Computed values

DFT (r2SCAN) run on Al11 Ti5 [#119], (118) face finished: r2SCAN-calculated energy of nondissociative adsorption of N2 = -1.43 eV